Ti₄CN (space group I-4m2)
functional: PBEsol
unit cell volume: 152.3 Å³
number of atoms in the cell: 12
volume per atom: 12.69 Å³

NiTiTeO₆ (space group P4₂nm)
functional: r2SCAN+U
unit cell volume (18 atoms): 193.5 Å³

elemental gallium-III (space group I4/mmm)
functional: PBE
unit cell volume: 37.78 Å³
number of atoms in the cell: 2

In₅GaAs₂Sb₄ (space group C2)
functional: r2SCAN
unit cell volume: 762.4 Å³
number of formula units Z: 2

wurtzite GaAs (space group P63mc)
functional: MACE-MPA-0 (machine-learned potential)
unit cell volume (Z = 2): 94.81 Å³

PdNiSn₄ (space group P4/mmm)
functional: SevenNet-l3i5 (machine-learned potential)
unit cell volume (Z = 1): 132.9 Å³

SrLaScO4 (space group I4mm)
functional: PBEsol
unit cell volume (Z = 2): 199.8 Å³

Ti₂WP₂ (space group P4/mbm)
functional: HSE12s
unit cell volume: 137.7 Å³
number of formula units Z: 2

Mo₂GeSi₃ (space group Amm2)
functional: PBEsol
unit cell volume: 163.6 Å³
number of formula units Z: 2

In₆AsP₅ (space group P31m)
functional: r2SCAN
unit cell volume (12 atoms): 314.0 Å³

Sn₅Si₇ (space group Cm)
functional: PBEsol
unit cell volume: 611.3 Å³
number of atoms in the cell: 24

Ba₂TaO₃N (space group Cmcm)
functional: r2SCAN
unit cell volume: 456.1 Å³
number of atoms in the cell: 28